Calculated properties

We ran r²SCAN with HSE06 band edges on LaB6 on a Si(100) substrate (remark: this method failed its lab check) and found that its Schottky barrier Φ_n is 0.45 eV and its Schottky barrier Φ_p is 0.67 eV.
When P6_3/mmc Ti3Al(0001)/I-42d SiO2(101) is calculated with r²SCAN+rVV10 with HSE06 band edges (remark: this method failed a lab check: a barrier's change between two metals on one substrate), the Schottky barrier Φ_n is 2.64 eV and the Schottky barrier Φ_p is 5.19 eV.
We ran r²SCAN+rVV10 with HSE06 band edges on Pm-3m RuAl(100)/F-43m ThNiSn(100) (remark: this method failed a lab check: a barrier's change between two metals on one substrate) and found that its Schottky barrier Φ_n is 0.08 eV and its Schottky barrier Φ_p is 0.15 eV.
We ran r²SCAN+rVV10 with HSE06 band edges on R-3m Sb(01-15)/R-3 ZnPtF6(12-32) (remark: this method failed a lab check: a barrier's change between two metals on one substrate) and found that its Schottky barrier Φ_n is 0.62 eV and its Schottky barrier Φ_p is 3.64 eV.
We ran r²SCAN with HSE06 band edges on HfGa3 on an In2AsP(001) substrate (remark: this method failed its lab check) and found that its Schottky barrier Φ_n is -0.14 eV and its Schottky barrier Φ_p is 0.89 eV.
We ran r²SCAN+rVV10 with HSE06 band edges on P4/mmm MnIr(112)/F-43m ZnS(110) (remark: this method failed a lab check: a barrier's change between two metals on one substrate) and found that its Schottky barrier Φ_n is 1.63 eV and its Schottky barrier Φ_p is 1.78 eV.
When P6_3/mmc Ti(10-10)/Pbcn CaB2O4(001), fit 2 is calculated with r²SCAN+rVV10 with HSE06 band edges (remark: this method failed a lab check: a barrier's change between two metals on one substrate), the Schottky barrier Φ_n is 2.50 eV and the Schottky barrier Φ_p is 4.72 eV.
We ran r²SCAN with HSE06 band edges on TiSi2 on an AlGaSb2(001) substrate (remark: this method failed a lab check: a barrier's change between two contacts on one III–V crystal; this method failed a lab check: a barrier's change between two nitrides or other such compounds on Si or Ge) and found that its Schottky barrier Φ_n is 0.380 eV and its Schottky barrier Φ_p is 0.468 eV.
We ran r²SCAN with HSE06 band edges on NbB2 on an In2AsP(001) substrate (remark: this method failed a lab check: a barrier's change between two contacts on one III–V crystal; this method failed a lab check: a barrier's change between two nitrides or other such compounds on Si or Ge) and found that its Schottky barrier Φ_n is -0.105 eV and its Schottky barrier Φ_p is 0.855 eV.
We ran r²SCAN with hybrid band edges on an amorphous Y0.6Si0.4O1.7/GaN gate stack (remark: a learned potential made the glass; this method failed a lab check: barrier for electrons) and found that its conduction band step from GaN to Y0.6Si0.4O1.7 is 2.415 eV.
We ran r²SCAN with HSE06 band edges on Cr3Si on a diamond(100) substrate (remark: this method failed its lab check) and found that its Schottky barrier Φ_n is 3.47 eV and its Schottky barrier Φ_p is 1.82 eV.
We ran r²SCAN+rVV10 with HSE06 band edges on Fm-3m TiN(100)/Fm-3m CsF(100) (remark: this method failed a lab check: a barrier's change between two metals on one substrate) and found that its Schottky barrier Φ_n is 0.317 eV and its Schottky barrier Φ_p is 7.03 eV.
We ran r²SCAN with HSE06 band edges on NiSi2 on a SiGe(100) substrate and found that its Schottky barrier Φ_n is 0.791 eV and its Schottky barrier Φ_p is 0.244 eV.
We ran r²SCAN+rVV10 with HSE06 band edges on C2/m CuAl(11-2)/Immm K2PtS2(011) (remark: this method failed a lab check: a barrier's change between two metals on one substrate) and found that its Schottky barrier Φ_n is 0.70 eV and its Schottky barrier Φ_p is 1.70 eV.
When RhSn2 on 6H-SiC(000-1) is calculated with r²SCAN with HSE06 band edges (remark: this method failed its lab check), the Schottky barrier Φ_n is 1.41 eV and the Schottky barrier Φ_p is 1.50 eV.
When Pm-3m YB6(110)/P4_2/mnm GeO2(110) is calculated with r²SCAN+rVV10 with HSE06 band edges (remark: this method failed a lab check: a barrier's change between two metals on one substrate), the Schottky barrier Φ_n is -0.156 eV and the Schottky barrier Φ_p is 3.91 eV.